Simulation summary

1. CsIn2PuCl6 (P1): r2SCAN+rVV10 shifted to the HSE06 gap RI (long-wavelength limit) 1.81, ion-clamped dielectric constant 3.29, 589 nm refractive index 1.85, long-wavelength Δn 0.042, birefringence Δn at 589 nm 0.046, reciprocal dispersive power 30
2. InIBr4 (C2/c): r2SCAN+rVV10 shifted to the HSE06 gap RI (long-wavelength limit) 2.01, ion-clamped dielectric constant 4.04, 589 nm refractive index 2.13, long-wavelength Δn 0.568, birefringence Δn at 589 nm 0.724, reciprocal dispersive power 10
3. defect chalcopyrite Ga$_{2}$HgTe$_{4}$: r2SCAN+rVV10 shifted to the HSE06 gap RI (long-wavelength limit) 3.11, ion-clamped dielectric constant 9.69, 589 nm refractive index 3.80, long-wavelength Δn 0.024, birefringence Δn at 589 nm 0.114, direct-transition absorption onset at α = 1 × 10⁴ cm⁻¹ 1.59 eV
4. C16H16NOP (P21): r2SCAN+rVV10 shifted to the HSE06 gap RI (long-wavelength limit) 1.83, ion-clamped dielectric constant 3.33, 589 nm refractive index 1.89, long-wavelength Δn 0.197, birefringence Δn at 589 nm 0.228, reciprocal dispersive power 17
5. CaCuGdS$_{2}$Se (Cmcm, orthorhombic): r2SCAN shifted to the HSE06 gap RI (long-wavelength limit) 2.51, ion-clamped dielectric constant 6.29, 589 nm refractive index 2.70, long-wavelength Δn 0.079, birefringence Δn at 589 nm 0.095, direct-transition absorption onset at α = 1 × 10⁴ cm⁻¹ 2.62 eV
6. CrN$_{4}$Sr$_{3}$ (Pnma, orthorhombic): r2SCAN shifted to the HSE06 gap RI (long-wavelength limit) 2.46, ion-clamped dielectric constant 6.07, 589 nm refractive index 2.65, long-wavelength Δn 0.052, birefringence Δn at 589 nm 0.071, direct-transition absorption onset at α = 1 × 10⁴ cm⁻¹ 2.91 eV
7. EuHgKSb (F-43m, cubic): r2SCAN+rVV10 shifted to the HSE06 gap RI (long-wavelength limit) 3.79, ion-clamped dielectric constant 14.4, 589 nm refractive index 3.89, direct-transition absorption onset at α = 1 × 10⁴ cm⁻¹ 1.37 eV, computed energy difference ΔE (absorption onset minus band gap) 0.28 eV, direct-transition absorption onset at α = 10 × 10⁴ cm⁻¹ 1.39 eV
8. O$_{4}$RbSbTl$_{2}$ (Cm, monoclinic): r2SCAN shifted to the HSE06 gap RI (long-wavelength limit) 2.00, ion-clamped dielectric constant 3.99, 589 nm refractive index 2.09, long-wavelength Δn 0.060, birefringence Δn at 589 nm 0.080, reciprocal dispersive power 13
9. Cl$_{9}$Cs$_{3}$Ge$_{2}$ (P3m1, trigonal): r2SCAN+rVV10 shifted to the HSE06 gap RI (long-wavelength limit) 1.90, ion-clamped dielectric constant 3.60, 589 nm refractive index 2.09, long-wavelength Δn 0.008, birefringence Δn at 589 nm 0.044, direct-transition absorption onset at α = 1 × 10⁴ cm⁻¹ 2.50 eV
10. AgTa2F11 (Ibam): r2SCAN shifted to the HSE06 gap RI (long-wavelength limit) 1.55, ion-clamped dielectric constant 2.41, 589 nm refractive index 1.57, long-wavelength Δn 0.053, birefringence Δn at 589 nm 0.059, reciprocal dispersive power 49
11. S$_{6}$Tl$_{2}$UY$_{2}$ (C2/m, monoclinic): r2SCAN+rVV10 shifted to the HSE06 gap RI (long-wavelength limit) 2.29, ion-clamped dielectric constant 5.26, 589 nm refractive index 2.39, long-wavelength Δn 0.045, birefringence Δn at 589 nm 0.063, direct-transition absorption onset at α = 1 × 10⁴ cm⁻¹ 2.70 eV
12. K$_{2}$O$_{12}$PtTe$_{3}$ (R-3m, rhombohedral): r2SCAN shifted to the HSE06 gap RI (long-wavelength limit) 1.97, ion-clamped dielectric constant 3.87, 589 nm refractive index 2.03, long-wavelength Δn 0.040, birefringence Δn at 589 nm 0.055, reciprocal dispersive power 20
13. BiO$_{6}$Rb$_{2}$Y$_{2}$ (C2/m, monoclinic): r2SCAN shifted to the HSE06 gap RI (long-wavelength limit) 1.95, ion-clamped dielectric constant 3.81, 589 nm refractive index 2.08, long-wavelength Δn 0.191, birefringence Δn at 589 nm 0.264, direct-transition absorption onset at α = 1 × 10⁴ cm⁻¹ 2.62 eV
14. C18H12N2O6 (P-1): r2SCAN+rVV10 shifted to the HSE06 gap RI (long-wavelength limit) 1.88, ion-clamped dielectric constant 3.53, 589 nm refractive index 1.99, long-wavelength Δn 0.531, birefringence Δn at 589 nm 0.695, reciprocal dispersive power 8.6
15. KP$_{3}$Zn$_{4}$ (R-3m, rhombohedral): r2SCAN shifted to the HSE06 gap RI (long-wavelength limit) 3.02, ion-clamped dielectric constant 9.12, 589 nm refractive index 3.57, long-wavelength Δn 0.161, birefringence Δn at 589 nm 0.326, direct-transition absorption onset at α = 1 × 10⁴ cm⁻¹ 2.21 eV
16. F$_{6}$FeFr (R-3m, rhombohedral): r2SCAN+U shifted to the HSE06 gap RI (long-wavelength limit) 1.70, ion-clamped dielectric constant 2.90, 589 nm refractive index 1.76, long-wavelength Δn 0.008, birefringence Δn at 589 nm 0.010, reciprocal dispersive power 17